B1 La1 Pt1 Rh2 in P2/m was studied in HISS, where its density of states N(E) averaged over approximately EF ± 0.4 eV equals 0.139 states/eV per atom.
Ca1 Zn1 in P63/mmc was studied in r2SCAN, where its density of states N(E) averaged over approximately EF ± 0.4 eV equals 0.718 states/eV per atom.
Fe substituting for Ru (site 1 of 3) in Ca2Ru3CoGe4 in P-4m2 (1 in 9) was studied in PBEsol (remark: doubtful: it relaxed to a cell whose proportions differ from the given one's by over 8%), where its density of states N(E) averaged over approximately EF ± 0.4 eV equals 0.626 states/eV per atom.
Al2 Cr1 in Pnma (magnetic moments reversed on every other (010) plane) was studied in LDA, where its density of states N(E) averaged over approximately EF ± 0.4 eV equals 0.688 states/eV per atom and its largest single-site spin moment (m_max) equals 2.351 μB.
A neutral molybdenum vacancy (site 3 of 3) in Mo3 Se7 Ta1 Te1 in P3m1 (cell size N_atoms = 36) was studied in r²SCAN+rVV10, where its density of states N(E) averaged over approximately EF ± 0.4 eV equals 0.445 states/eV per atom.
An indium atom occupying a gallium lattice site in Ga1 Ru1 in P4/mmm (6.25% In-doped, under -1.5% (001) epitaxial strain) was studied in MGGAC, where its density of states N(E) averaged over approximately EF ± 0.4 eV equals 0.758 states/eV per atom.
Within PBEsol, an yttrium atom occupying a lanthanum lattice site in Al3 La2 Pd4 Zn1 in C222 (1 out of 8) is found to have a density of states N(E) averaged over approximately EF ± 0.4 eV of 0.710 states/eV per atom.
In1 Ir1 Y4 in F-43m was studied in r²SCAN+rVV10, where its density of states N(E) averaged over approximately EF ± 0.4 eV equals 0.754 states/eV per atom.
Within vdW-DF2, La2 Sn1 Zn5 in P21/m is found to have a density of states N(E) averaged over approximately EF ± 0.4 eV of 0.500 states/eV per atom.
Within GAM, YGe in P21/m is found to have a density of states N(E) averaged over approximately EF ± 0.4 eV of 0.501 states/eV per atom.
Al1 Fe14 Pb1 in Cmmm was studied in HSE12, where its density of states N(E) averaged over approximately EF ± 0.4 eV equals 0.281 states/eV per atom, its spin polarization near the Fermi level equals -29.68 % and its largest single-site spin moment (m_max) equals 3.125 μB.
A neutral niobium vacancy in C3 Nb2 Ta4 in P31m (cell size N_atoms = 27) was studied in PBEsol, where its density of states N(E) averaged over approximately EF ± 0.4 eV equals 0.447 states/eV per atom.
A mercury atom occupying an indium lattice site (6-fold site) in In4 Mg1 S8 Sn1 in R3m (1 out of 8) was studied in r2SCAN, where its density of states N(E) averaged over approximately EF ± 0.4 eV equals 0.142 states/eV per atom.
Within HSE06, Ti2ZnSn in P4/mmm is found to have a density of states N(E) averaged over approximately EF ± 0.4 eV of 0.514 states/eV per atom.
Within LDA, Co1 Si1 Y1 in P4/nmm is found to have a density of states N(E) averaged over approximately EF ± 0.4 eV of 0.889 states/eV per atom.
marcasite OsN2 was studied in HSE06, where its density of states N(E) averaged over approximately EF ± 0.4 eV equals 0.150 states/eV per atom, its Hill-averaged shear modulus GH equals 266.8 GPa, its Hill-averaged Young's modulus equals 657.0 GPa, its polycrystalline Poisson's ratio ν (Hill average) equals 0.231, its longitudinal sound speed in the polycrystalline material equals 7.494 km s⁻¹ and its isotropic aggregate VS equals 4.430 km s⁻¹.